When monoclinic Ga₆PNAs₄ (Cm) is calculated with DFT (LDA), the volume of the unit cell is 477.4 Å³, the number of atoms in the cell is 24 and the volume per atom is 19.89 Å³.
When Ni2Si (Fm-3m) is calculated with PET-OMat-S (machine-learned potential), the unit cell volume is 149.4 Å³ and the number of atoms in the cell is 12.
We ran DFT-PBEsol on tetragonal TiPtPdAu (I-4m2) and found that its volume of the unit cell (Z = 2) is 121.5 Å³ and its volume per atom is 15.18 Å³.
We ran PET-MAD-S 1.6 (machine-learned potential) on orthorhombic Rb₃Li₃ZnCd₂S₆ (F222) and found that its cell volume V is 1412 Å³ and its number of formula units Z is 4.
We ran DFT (r2SCAN) on hexagonal La₇Pd₃ (P6₃mc) and found that its cell volume (Z = 2) is 616.0 Å³.
When trigonal HfTiInN (P-3m1) is calculated with DFT (r2SCAN), the volume of the unit cell is 124.6 Å³ and the number of formula units Z is 2.
When CaTi2N3 (Immm) is calculated with DFT-PBEsol, the volume of the unit cell (Z = 2) is 139.3 Å³ and the volume per atom is 11.61 Å³.
When AlV2O4 (P4122) is calculated with r2SCAN+U, the cell volume V (28 atoms) is 287.0 Å³.
We ran DFT (r2SCAN) on orthorhombic La₃Al₃Ge₂ (Cmcm) and found that its cell volume is 816.0 Å³, its number of atoms in the cell is 32 and its volume per atom is 25.50 Å³.
When rhombohedral In₂S₃ (R-3m) is calculated with optB88-vdW, the unit cell volume (hexagonal axes, 15 atoms) is 349.5 Å³.
When monoclinic Sr₂ThCu₂S₅ (C2/m) is calculated with r2SCAN+D4, the conventional cell volume is 442.1 Å³, the number of atoms in the cell is 20 and the volume per atom is 22.11 Å³.
We ran DFT-PBEsol on tetragonal TaPd₅Al₄ (P4/mmm) and found that its unit cell volume (10 atoms) is 144.1 Å³.
We ran hybrid DFT (HSE06) on L12 TiPd₃ and found that its unit cell volume is 58.64 Å³, its number of formula units Z is 1 and its volume per atom is 14.66 Å³.
When cubic HfRe (Pm-3m) is calculated with DFT (r2SCAN), the unit cell volume (Z = 1) is 34.75 Å³.
When HfBr4 (P2/c) is calculated with rVV10, the volume of the unit cell is 319.4 Å³ and the number of formula units Z is 2.
When tetragonal Au₃Al₂ (I4/mmm) is calculated with DFT-PBEsol, the volume of the unit cell is 162.5 Å³ and the number of atoms in the cell is 10.